Simulation summary

| Compound | Space group | Theory | Remark | Result |
|---|---|---|---|---|
| hexagonal MgBe3C2 | P6_3mc | r²SCANh | - | total spin moment 0.00 μB per formula unit |
| tetragonal MgMn3Se4 | P-4m2 | PBE | - | total magnetic moment 0.00 μB per formula unit |
| tetragonal Fe2As | P4/nmm | r2SCAN | other calculations of this phase find no net moment | magnetic moment 4.87 μB per formula unit |
| hexagonal CsNb16V9Cr12Si6Sb2 | P-6m2 | r2SCAN | - | total spin moment 0.00 μB/formula unit |
| Cs3WF6 | P4/mnc | r²SCAN+U | - | total magnetic moment per formula unit 3.0 μB |
| monoclinic Ag2CuPO4 | P2_1/c | r²SCAN+rVV10 | the magnetic order is undecided | total spin moment 0.89 μB/formula unit |
| tetragonal Sr2CrTaO6 | P4/mcc | PBEsol | not the ground state | total spin moment 3.00 μB per formula unit |
| LiCa2Al | P4/mmm | PBEsol | - | total magnetic moment 0.00 μB/formula unit |
| Sc2InSn3 | I41/amd | r2SCAN | - | net magnetic moment 0.00 μB per formula unit |
| Eu3SnSeTe3 | R3m | mTASK | another spin order may be lower | magnetic moment per formula unit 21.00 μB |
| eta-MgZn2 | - | r2SCAN | - | total magnetic moment 0.00 μB per formula unit |
| Cs2AgSbCl6 double perovskite | - | r2SCAN | - | total magnetic moment 0.00 μB/formula unit |
| cubic Laves phase ScFe2 | - | PBEsol | - | total magnetic moment 2.52 μB per formula unit |
| monoclinic TlInCl2 | C2/m | vdW-DF-cx | - | net magnetic moment 0.00 μB per formula unit |
| tetragonal Mg4ScPS4 | P4/nmm | HSE06 | - | magnetic moment per formula unit 0.00 μB |
| rhombohedral Tl2Mn3F8 | R-3m | r²SCAN+U | the magnetic order is undecided | magnetic moment 15.00 μB per formula unit |